First-principles data

PBE gives double perovskite Ba₂NiMoO₆ (Fm-3m) (remark: not the ground state) a unit cell volume of 532.2 Å³ and a number of atoms in the cell of 40. PBE gives tetragonal Bi₄P (I4/mmm) a unit cell volume (10 atoms) of 284.9 Å³. PBEsol gives Y2NiSnO6 (P4/mmm) a unit cell volume of 118.5 Å³ and a number of atoms in the cell of 10. r2SCAN predicts that tetragonal CoNi₂Pt (I4/mmm) has a unit cell volume of 95.52 Å³ and a number of atoms in the cell of 8.